Simulation summary

Formula  Space group  System  Functional  Remark  a-axis lattice thermal conductivity of a single 100 nm grain [W/m·K]  b-axis κph within one 100 nm crystallite [W/m·K]  Single-grain lattice thermal conductivity κl (c axis, 100 nm grain) [W/m·K]
ordered SrTe0.25S0.75  R-3m, No. 166  calculated at 600 K  r2SCAN+rVV10  -  1.9  1.9  1.6
HoBi2O4Br  P4/mmm, No. 123  calculated at 300 K  r²SCAN  -  6.8  6.8  0.83
CoVO4  Cmcm, No. 63  calculated at 300 K  r2SCAN+U  -  17  17  20
Ba4CoNbO8  Cmmm, No. 65  calculated at 600 K  r2SCAN+U  -  2.0  1.5  1.9
HfZr2Ni4Bi2Sb2  I-42m, No. 121  calculated at 600 K  r²SCAN  -  2.1  2.1  1.7
ScAlSe3  Pnma, No. 62  calculated at 300 K  r2SCAN+rVV10  -  1.8  8.7  1.8
olivine-type magnesium thioaluminate  -  calculated at 300 K  r²SCAN  -  2.5  4.1  4.9
La6Cu6O17  P312, No. 149  calculated at 300 K  r²SCAN  metallic, and in good metals electrons carry most of the heat; the lattice part leaves out scattering by electrons, so may be too high  1.3  1.3  1.3
Ba3MgUS6  R-3c, No. 167  calculated at 600 K  r2SCAN+rVV10  -  0.81  0.81  1.1
BaVAs2O8  P21/c, No. 14  calculated at 300 K  r2SCAN+U  -  1.0  0.99  1.1
CsFe2S3  Cmcm  at 600 K  r2SCAN+rVV10  -  0.46  0.32  2.0
yavapaiite-type BaGe(PO4)2  -  calculated at 600 K  r²SCAN  -  1.6  2.5  1.2